DFT results

[r²SCAN+U] V4O9 (space group Pnma): elastic constant (C11) = 127 GPa, elastic constant (C12) = 78.6 GPa, elastic constant (C13) = 91.6 GPa, elastic constant (C22) = 294 GPa, elastic constant (C23) = 93.5 GPa, elastic constant (C33) = 154 GPa